DFT results

Compound & Symmetry & Method & Remark & Result \\
\hline
magnesium titanium oxide (MgTiO3) & P4mm, #99 & GGA-PBEsol & doubtful: the cell is unstable against strain in DFT & elastic constant C11 178.1 GPa; elastic constant C12 38.08 GPa; elastic constant C13 49.22 GPa; elastic constant C33 68.66 GPa; elastic constant C44 -156.9 GPa \\
FeGe(OH)6 & P1, #1 & B3LYP & in the model cell's axes, which needn't be the real crystal's & elastic constant C11 138 GPa; elastic constant C12 35.4 GPa; elastic constant C13 38.8 GPa; elastic constant C33 152 GPa; elastic constant C44 38.1 GPa; elastic constant C66 39.2 GPa \\